Simulation summary

MgGeSb2 (P-4m2) by r2SCAN+rVV10 → magnetic moment 0.00 μB per formula unit
LiCo3Fe3Si3Ge (R3m) by rSCAN (remark: another spin order may be lower) → magnetic moment 6.91 μB per formula unit